With HSE06, we obtain for CrAg3Se4 in P-43m (remark: doubtful: the cell isn't fully relaxed) a volume of the conventional unit cell of 251.6 Å³ and a number of formula units Z of 1. Calculations on ZnCd2S3 in Cmc2_1 with Stillinger-Weber (force field) yield a volume of the conventional unit cell of 553.1 Å³ and a number of formula units Z of 4. Calculations on LiV2F6 in P4_2/mnm with PBE yield a volume of the conventional unit cell of 208.8 Å³ and a number of atoms in the cell of 18. With HSE06, we obtain for ThOTe in P4/nmm (remark: it relaxed far from the starting structure) a volume of the conventional unit cell (Z = 2) of 146.6 Å³ and a volume per atom of 24.44 Å³. With r2SCANh, we obtain for double perovskite Ba2ScNbO6 in Fm-3m a volume of the conventional unit cell (Z = 4) of 555.2 Å³. Calculations on TiVSi4 in F222 with PBE yield a volume of the conventional unit cell of 324.3 Å³ and a number of formula units Z of 4. Calculations on TiSi3O8 in R3m with LDA yield a volume of the conventional unit cell (hexagonal axes, Z = 3) of 665.0 Å³. Calculations on Zn2SnSe2Te in I4/mmm with PET-OMat-S (machine-learned potential) yield a volume of the conventional unit cell (12 atoms) of 293.4 Å³.